When CdBeSe2 (I-42d, No. 122) (temperature: 300, mass of: Cd, mass: 200.6) is calculated with Boltzmann equation in r²SCAN, with Cd's mass set to 200.6, the mean lattice thermal conductivity at 300 K by the Boltzmann equation in r2SCAN, with one element's mass changed is 5.42 W/(m K), the lattice thermal conductivity in its best direction at 300 K by the Boltzmann equation in r2SCAN, with one element's mass changed is 5.74 W/(m K), the lattice thermal conductivity in its worst direction at 300 K by the Boltzmann equation in r2SCAN, with one element's mass changed is 4.80 W/(m K), the ratio of the best direction's lattice thermal conductivity to the worst's at 300 K by the Boltzmann equation in r2SCAN, with one element's mass changed is 1.20, the mean lattice thermal conductivity with one isotope of each element at 300 K by the Boltzmann equation in r2SCAN, with one element's mass changed is 5.56 W/(m K) and the mean width of the phonons, as a share of their frequency, at 300 K by the Boltzmann equation in r2SCAN, with one element's mass changed is 1.16 %.